Calculated properties

[CHGNet 0.3.0 (machine-learned potential)] YbAu2In (space group #225): conventional cell volume = 343.2 Å³, number of atoms in the cell = 16
[PBEsol] RbFe2As2 (space group I4/mmm): cell volume V = 198.0 Å³, number of formula units Z = 2, volume per atom = 19.80 Å³
[LDA] Li2TaNbO6 (space group R3): conventional cell volume (hexagonal axes) = 305.7 Å³, number of formula units Z = 3
[PBEsol] SrPbSn2O6 (space group #121): cell volume V (Z = 2) = 267.3 Å³, volume per atom = 13.37 Å³